First-principles data

- Ni5CuSb2 in I4/mmm: r²SCAN saturation magnetic polarisation J_s 0.13 T, P(E_F) -25 %
- tetragonal intermetallic Ni15Cu4Zn in P4/mmm: r²SCAN saturation magnetic polarisation J_s 0.45 T, P(E_F) -63 %
- orthorhombic niobium nickel germanide Nb3Ni4Ge4 in Immm: r²SCAN saturation magnetic polarisation J_s 0.11 T, P(E_F) -12 %
- monoclinic gadolinium yttrium iron oxide GdY3Fe4O12 in Pm: r²SCAN+U saturation magnetic polarisation J_s 0.36 T
- tetragonal intermetallic RhPt12In3 in P4/mmm: r²SCAN saturation magnetic polarisation J_s 0.11 T, P(E_F) -6 %
- tetragonal intermetallic LaCoRuGa2 in I-4m2: r²SCAN saturation magnetic polarisation J_s 0.005 T, P(E_F) 31 %
- monoclinic hafnium vanadium oxide HfV2O6 in C2/m: HSE (remark: the magnetic order is undecided) saturation magnetic polarisation J_s 0.19 T, energy advantage of parallel spin alignment over the best alternative arrangement -0.6 meV per magnetic atom
- triclinic C8H10N4NiO6S2 in P-1: r²SCAN+rVV10 saturation magnetic polarisation J_s 0.078 T